Computed values

compound, symmetry, case, functional, remark, result
NiBaAs2, Fmm2, -, r2SCAN, -, ρ × λ (worst axis) 180 ×10⁻¹⁶ Ω m²
B3P2Sb, P3m1, biaxially strained by -1.5% in the (0001) plane, HSE06, -, computed VBM–CBM gap 0.7 eV
CrCeF5, C2/c, -, r2SCAN+U, -, m_e* 14.00 m0
trirutile-type magnesium tantalate, -, "N at the O position, crystallographic site 4f, (x, y, z) = (0.31, 0.31, 0)", r2SCAN with HSE06 band edges, further charges may be stable, "ZPL of the conduction-band-to-defect transition (initial charge state 0) 3.00 eV; relaxation energy E_rel (electron capture, initial charge 0) 1.42 eV; mean phonon energy E_ph for capture of an electron by the 0 charge state 64 meV; Huang–Rhys factor S (lower bound, electron capture, q = 0) 22.2; emission maximum assuming radiative electron capture by a center of charge 0 1.59 eV"
CdZn3Te4, P-43m, "interstitial Zn, in the growth that favours it most", r2SCAN+rVV10 with HSE06 band edges, -, E_form (E_F at midgap) 2.06 eV
Ga3B2As4Sb, R3m, -, PET-OMat-S+D3(BJ) (machine-learned potential), -, formation energy from the elements 0.0 eV per atom
Sr2Pt3Ga5, Ibam, -, r2SCAN, -, computed VBM–CBM gap 0.0 eV
Tb2SrS4, Pnma, -, "an independent-particle absorption spectrum (r2SCAN+rVV10, shifted to HSE06's gap)", 4f levels left out, computed absorption onset offset E_onset − E_g 0.74 eV; Δn at 589 nm 0.061; index of refraction at 589 nm 2.49
Cu4SrP2, R-3m, -, r2SCAN, -, interband contribution to ε_2 at 3 eV 11; interband contribution to ε_2 at 5 eV 7.4
AuCu3Sr2Sb4, P-4m2, -, r2SCAN, -, crystal density 7.51 g/cm³
Ga3In2As3S3, Pmm2, hole transport, HSE06 with spin–orbit coupling, -, Seebeck coefficient at 900 K and a carrier concentration of 1e+18 cm⁻³ 578 μV/K; Seebeck coefficient at 900 K and a carrier concentration of 1e+19 cm⁻³ 381 μV/K; Seebeck coefficient at 900 K and a carrier concentration of 1e+20 cm⁻³ 201 μV/K; Seebeck coefficient at 900 K and a carrier concentration of 1e+21 cm⁻³ 107 μV/K
N-terminated ε-TaN-structured TaN(11−21)/Sn(100) interface, -, -, r2SCAN+rVV10, -, W_sep 1.47 J/m²; work of adhesion (lesser of the work of separation and twice the metal surface energy) 1.19 J/m²; equilibrium contact angle 0 °; separation between the metal and substrate slabs 2.13 Å
GaAl, R-3m, -, LDA, -, volume 16 A^3/atom
PdHgTl2Cl6, C2/m, -, r2SCAN+rVV10, -, per-atom electron population of the occupied Tl(6s) states 2.0; barycentre of the filled part of the Tl 6s band referenced to the valence band edge E_v -3.42 eV; per-atom electron population of the occupied Tl(6p) states 0.7; per-atom electron population of the occupied Hg(5d) states 9.9; barycentre of the filled part of the Hg 5d band referenced to the valence band edge E_v -6.46 eV; per-atom electron population of the occupied Pd(4d) states 8.8
Au3InSb, Cmcm, -, r2SCAN, -, crystal density 11.6 g/cm³
(101)-oriented Sn4In2PdSr2 surface, I4/mmm, 22.7 Å thick film, PBEsol, -, work function φ 3.8 eV
AgLiSO4, I-4, -, PBEsol, -, low-frequency dielectric constant 6
TiCrSbO6, P4_2nm, at T = 600 K, r2SCAN+U, -, force from third-order IFCs as % of that from second-order IFCs at classical thermal displacements 19; percent 4-phonon contribution to τ⁻¹ of heat-carrying phonons 6; percentage of κ_lat carried by phonon coherences 8
RhCoGe2, P2_1/m, -, r2SCAN, -, crystal density 9.01 g/cm³; energy above the convex hull of competing phases 18 meV per atom; E_coh per atom 4.79 eV per atom; density of states at the Fermi level 0.31 per eV per atom
NiAl(110) on N-ended Ta2N(−12−11) (ε-Fe2N structure), -, -, r2SCAN+rVV10, -, W_sep 3.11 J/m²; work of adhesion (lesser of the work of separation and twice the metal surface energy) 3.11 J/m²; equilibrium contact angle 56 °; separation between the metal and substrate slabs 1.31 Å
Pd10TaHf, C2/m, -, vdW-DF-cx, -, formation energy from the elements -0.5 eV per atom
Cs3Be2F8, R-3m, -, HSE06, -, computed single-spin-channel band gap 9.87 eV
Ni6Pr12Ge, Im-3, -, isotropic Eliashberg theory in PBEsol, -, isotropic Eliashberg T_c 4.0 K
(010)-oriented AsPS3 surface, P2_1/c, against: water, "band alignment (HSE06, as a correction to r2SCAN+rVV10)", -, "HSE06 driving force for photocatalytic H₂ evolution at pH 7 0.60 eV; E(O₂/H₂O) − E_V (HSE06, pH 7) 1.00 eV; minimum HSE06 band-edge margin of the lowest-energy surface for straddling the water redox potentials at neutral pH 0.60 eV"